DFT results

Nb₂O₃I₄ (space group C2/c) / r²SCAN+D4 / magnetic moment 0.0 Bohr magnetons per atom
In3GaO6 (space group Ia-3) / HSE06 / magnetic moment 0.0 Bohr magnetons per atom
Y₃CoO₆ (space group Cmc2₁) / r2SCAN / magnetic moment 0.4 Bohr magnetons per atom
CrFe₂ScN (space group P4/mmm) / r²SCAN+SOC / magnetic moment 0.3 Bohr magnetons per atom